Compound; Space group; System; Method; Remark; Result
chromium oxytrifluoride; P4_1; at 300 kelvin; r2SCAN+U; -; "lattice thermal conductivity within one 100 nm grain (a) 1.3 W/(m K); lattice thermal conductivity within one 100 nm grain (b) 1.3 W/(m K); lattice thermal conductivity within one 100 nm grain (c) 1.4 W/(m K)"
molysite (iron trichloride); -; at 300 kelvin; r2SCAN+U+rVV10; -; "lattice thermal conductivity within one 100 nm grain (a) 3.4 W/(m K); lattice thermal conductivity within one 100 nm grain (b) 3.4 W/(m K); lattice thermal conductivity within one 100 nm grain (c) 0.66 W/(m K)"
melilite-type Sm2Be2GeO7; -; at 300 kelvin; r²SCAN; -; "lattice thermal conductivity within one 100 nm grain (a) 3.8 W/(m K); lattice thermal conductivity within one 100 nm grain (b) 3.8 W/(m K); lattice thermal conductivity within one 100 nm grain (c) 3.5 W/(m K)"
caesium iodate; Pmn2_1; at 300 kelvin; r²SCAN; -; "lattice thermal conductivity within one 100 nm grain (a) 0.87 W/(m K); lattice thermal conductivity within one 100 nm grain (b) 0.82 W/(m K); lattice thermal conductivity within one 100 nm grain (c) 0.71 W/(m K)"
diopside (CaMgSi2O6); C2/c; at 300 K; r²SCAN; -; "lattice thermal conductivity within one 100 nm grain (a) 4.8 W/(m K); lattice thermal conductivity within one 100 nm grain (b) 4.0 W/(m K); lattice thermal conductivity within one 100 nm grain (c) 8.2 W/(m K)"
RhNbO4; I4_1md; at 300 kelvin; r²SCAN; -; "lattice thermal conductivity within one 100 nm grain (a) 7.2 W/(m K); lattice thermal conductivity within one 100 nm grain (b) 7.2 W/(m K); lattice thermal conductivity within one 100 nm grain (c) 6.7 W/(m K)"
CaCrO(PO4); C2/c; at 300 kelvin; r2SCAN+U; -; "lattice thermal conductivity within one 100 nm grain (a) 2.9 W/(m K); lattice thermal conductivity within one 100 nm grain (b) 3.3 W/(m K); lattice thermal conductivity within one 100 nm grain (c) 3.1 W/(m K)"
Mg2AlTaN4; Pmn2_1; at 600 kelvin; r²SCAN; -; "lattice thermal conductivity within one 100 nm grain (a) 11 W/(m K); lattice thermal conductivity within one 100 nm grain (b) 7.3 W/(m K); lattice thermal conductivity within one 100 nm grain (c) 11 W/(m K)"
Zn4MnOS4; Cm; at 600 kelvin; r²SCAN; -; "lattice thermal conductivity within one 100 nm grain (a) 3.1 W/(m K); lattice thermal conductivity within one 100 nm grain (b) 3.2 W/(m K); lattice thermal conductivity within one 100 nm grain (c) 2.9 W/(m K)"
takedaite (tricalcium borate); -; at 300 kelvin; r²SCAN; -; "lattice thermal conductivity within one 100 nm grain (a) 2.0 W/(m K); lattice thermal conductivity within one 100 nm grain (b) 2.0 W/(m K); lattice thermal conductivity within one 100 nm grain (c) 1.9 W/(m K)"
La2Be2GeO7; P-421m; at 300 K; r²SCAN; -; "lattice thermal conductivity within one 100 nm grain (a) 4.0 W/(m K); lattice thermal conductivity within one 100 nm grain (b) 4.0 W/(m K); lattice thermal conductivity within one 100 nm grain (c) 3.4 W/(m K)"
Ta2Ir2InSb; I-42d; at 300 kelvin; r²SCAN; -; "lattice thermal conductivity within one 100 nm grain (a) 9.1 W/(m K); lattice thermal conductivity within one 100 nm grain (b) 9.1 W/(m K); lattice thermal conductivity within one 100 nm grain (c) 8.0 W/(m K)"
C4H4Li2O6; C2221; at 300 K; r2SCAN+rVV10; -; lattice thermal conductivity within one 100 nm grain (b) 2.6 W/(m K)
Mg2MnSc2S6; C2/m; at 300 kelvin; r²SCAN; -; "lattice thermal conductivity within one 100 nm grain (a) 2.5 W/(m K); lattice thermal conductivity within one 100 nm grain (b) 1.9 W/(m K); lattice thermal conductivity within one 100 nm grain (c) 2.0 W/(m K)"
BaSr5O6; C2/m; at 300 K; r²SCAN; -; "lattice thermal conductivity within one 100 nm grain (a) 3.0 W/(m K); lattice thermal conductivity within one 100 nm grain (b) 2.7 W/(m K); lattice thermal conductivity within one 100 nm grain (c) 3.0 W/(m K)"
nickel gallium oxide; Imma; at 300 kelvin; r2SCAN+U; -; "lattice thermal conductivity within one 100 nm grain (a) 13 W/(m K); lattice thermal conductivity within one 100 nm grain (b) 14 W/(m K); lattice thermal conductivity within one 100 nm grain (c) 13 W/(m K)"
ZnMnInS4; Imma; at 600 kelvin; r²SCAN; "metallic, and in good metals electrons carry most of the heat; the lattice part leaves out scattering by electrons, so may be too high"; "lattice thermal conductivity within one 100 nm grain (a) 1.7 W/(m K); lattice thermal conductivity within one 100 nm grain (b) 1.7 W/(m K); lattice thermal conductivity within one 100 nm grain (c) 1.6 W/(m K)"
wurtzite boron monophosphide; -; at 600 kelvin; r²SCAN; -; "lattice thermal conductivity within one 100 nm grain (a) 66 W/(m K); lattice thermal conductivity within one 100 nm grain (b) 66 W/(m K); lattice thermal conductivity within one 100 nm grain (c) 54 W/(m K)"
copper monoxide; P4_2/mmc; at 300 kelvin; r²SCAN; -; "lattice thermal conductivity within one 100 nm grain (a) 33 W/(m K); lattice thermal conductivity within one 100 nm grain (b) 33 W/(m K); lattice thermal conductivity within one 100 nm grain (c) 20 W/(m K)"
tetragonal lanthanum oxide fluoride; -; at 600 kelvin; r²SCAN; -; "lattice thermal conductivity within one 100 nm grain (a) 3.5 W/(m K); lattice thermal conductivity within one 100 nm grain (b) 3.5 W/(m K); lattice thermal conductivity within one 100 nm grain (c) 1.9 W/(m K)"
SrCaTi2Ge2O10; P2_1; at 600 kelvin; r²SCAN; -; "lattice thermal conductivity within one 100 nm grain (a) 2.1 W/(m K); lattice thermal conductivity within one 100 nm grain (b) 1.9 W/(m K); lattice thermal conductivity within one 100 nm grain (c) 2.1 W/(m K)"
La3VO6; Cmc2_1; at 300 kelvin; r2SCAN+U; -; "lattice thermal conductivity within one 100 nm grain (a) 1.9 W/(m K); lattice thermal conductivity within one 100 nm grain (b) 1.6 W/(m K); lattice thermal conductivity within one 100 nm grain (c) 2.5 W/(m K)"
Na4SnSe4; P-42_1c; at 300 kelvin; r2SCAN+rVV10; -; "lattice thermal conductivity within one 100 nm grain (a) 0.74 W/(m K); lattice thermal conductivity within one 100 nm grain (b) 0.74 W/(m K); lattice thermal conductivity within one 100 nm grain (c) 0.72 W/(m K)"
ZnMnIn4S8; Cm; at 300 kelvin; r2SCAN+rVV10; -; "lattice thermal conductivity within one 100 nm grain (a) 0.70 W/(m K); lattice thermal conductivity within one 100 nm grain (b) 4.5 W/(m K); lattice thermal conductivity within one 100 nm grain (c) 3.9 W/(m K)"
Cu2CrS4; P-42m; at 300 K; r2SCAN+rVV10; -; "lattice thermal conductivity within one 100 nm grain (a) 7.4 W/(m K); lattice thermal conductivity within one 100 nm grain (b) 7.4 W/(m K); lattice thermal conductivity within one 100 nm grain (c) 1.1 W/(m K)"
Ba7Ti(BO3)6; R-3; at 300 kelvin; r²SCAN; -; "lattice thermal conductivity within one 100 nm grain (a) 0.95 W/(m K); lattice thermal conductivity within one 100 nm grain (b) 0.95 W/(m K); lattice thermal conductivity within one 100 nm grain (c) 1.0 W/(m K)"
Ba2TaAs3; Cmcm; at 600 kelvin; r2SCAN+rVV10; "metallic, and in good metals electrons carry most of the heat; the lattice part leaves out scattering by electrons, so may be too high"; "lattice thermal conductivity within one 100 nm grain (a) 0.88 W/(m K); lattice thermal conductivity within one 100 nm grain (b) 0.86 W/(m K); lattice thermal conductivity within one 100 nm grain (c) 1.4 W/(m K)"
MgCd7O8; P3m1; at 300 kelvin; r²SCAN; -; "lattice thermal conductivity within one 100 nm grain (a) 3.7 W/(m K); lattice thermal conductivity within one 100 nm grain (b) 3.7 W/(m K); lattice thermal conductivity within one 100 nm grain (c) 5.5 W/(m K)"
scandium(III) iodide; R-3; at 600 kelvin; r2SCAN+rVV10; -; "lattice thermal conductivity within one 100 nm grain (a) 0.72 W/(m K); lattice thermal conductivity within one 100 nm grain (b) 0.72 W/(m K); lattice thermal conductivity within one 100 nm grain (c) 0.24 W/(m K)"
Sr2CaO3; Fddd; at 300 kelvin; r²SCAN; -; "lattice thermal conductivity within one 100 nm grain (a) 3.6 W/(m K); lattice thermal conductivity within one 100 nm grain (b) 3.4 W/(m K); lattice thermal conductivity within one 100 nm grain (c) 3.0 W/(m K)"
MnInAlTe4; I-4; at 600 K; r2SCAN+rVV10; -; "lattice thermal conductivity within one 100 nm grain (a) 1.0 W/(m K); lattice thermal conductivity within one 100 nm grain (b) 1.0 W/(m K); lattice thermal conductivity within one 100 nm grain (c) 1.4 W/(m K)"
AlMoO3; P2_1/m; at 600 kelvin; r2SCAN+U; -; "lattice thermal conductivity within one 100 nm grain (a) 6.6 W/(m K); lattice thermal conductivity within one 100 nm grain (b) 14 W/(m K); lattice thermal conductivity within one 100 nm grain (c) 4.1 W/(m K)"